NaZnN (Pmn2_1, no. 31)
functional: r²SCANh
ΔE_f: -0.12 eV/atom

rutile RuO2
functional: r2SCAN meta-GGA
ΔE_f: -1.18 eV/atom
measured: formation enthalpy -305 kJ/mol